DFT results

Within r2SCAN, SrZn₃Al₄ in P4/mmm is found to have an elastic shear modulus of 45.5 GPa, an E-modulus of 111 GPa, a Poisson's coefficient ν of 0.22, a calculated density of 4.23 g/cc, an inverse volume compressibility of 67.3 GPa and an A^U of 0.15.

Ca₄Cd₃In in I4/mmm was studied in r2SCAN, where its magnitude of CQ(In) equals 40.1 MHz and its In NQR frequency ν_NQR (highest line) equals 6.68 MHz.